First-principles data

formula & space group & theory & result \\
\hline
LiNbTe3O12 & P2 & DFT (r2SCAN) & number of electrons in occupied 4d states per Nb atom 2.5; barycentre of the filled part of the Nb 4d band referenced to the valence band edge Ev -3.40 eV; number of electrons in occupied 5s states per Te atom 0.7; barycentre of the filled part of the Te 5s band referenced to the valence band edge Ev -9.70 eV; number of electrons in occupied 5p states per Te atom 1.3; barycentre of the filled part of the Te 5p band referenced to the valence band edge Ev -5.45 eV \\
La2GeO4Se & Pbcm & DFT (r2SCAN) & number of electrons in occupied 5d states per La atom 1.2; barycentre of the filled part of the La 5d band referenced to the valence band edge Ev -4.10 eV; number of electrons in occupied 4f states per La atom 0.2; barycentre of the filled part of the La 4f band referenced to the valence band edge Ev -3.25 eV; number of electrons in occupied 4s states per Ge atom 0.5; barycentre of the filled part of the Ge 4s band referenced to the valence band edge Ev -8.82 eV \\